Simulation summary

r2SCAN+rVV10 run on Nb2SiTe2 (I4/mmm, No. 139) finished: density = 7.40 g/cm³, energy above competing phases = 390 meV/atom, cohesive energy = 4.95 eV/atom, states at Fermi level = 0.63 per eV per atom
r2SCAN+rVV10 run on TlGe2SbSe6 (P1, No. 1) finished: density = 5.44 g/cm³, cohesive energy = 3.25 eV/atom
r2SCAN run on Fe3PtN (iron platinum nitride) (Pm-3m, No. 221) finished: density = 10.99 g/cm³, energy above competing phases = -13 meV/atom, cohesive energy = 5.11 eV/atom, states at Fermi level = 0.66 per eV per atom
r2SCAN run on 1T-vanadium disulfide (P-3m1, No. 164) finished: density = 3.45 g/cm³, energy above competing phases = 31 meV/atom, cohesive energy = 4.54 eV/atom, states at Fermi level = 0.13 per eV per atom
r2SCAN run on NaMn(CN)3 (R-3, No. 148) finished: density = 2.23 g/cm³, energy above competing phases = 193 meV/atom, cohesive energy = 5.33 eV/atom
r2SCAN+rVV10 run on K5Ru4Zn2As6 (potassium ruthenium zinc arsenide) (I4/mmm, No. 139) finished: density = 5.15 g/cm³, energy above competing phases = 18 meV/atom, cohesive energy = 3.61 eV/atom, states at Fermi level = 0.27 per eV per atom
r2SCAN+rVV10 run on In3ICl2 (Cmcm) finished: density = 4.89 g/cm³, energy above competing phases = 16 meV/atom, cohesive energy = 2.83 eV/atom
r2SCAN run on Tl2Si4O9 (P63/m) finished: density = 5.89 g/cm³, energy above competing phases = 43 meV/atom, cohesive energy = 5.79 eV/atom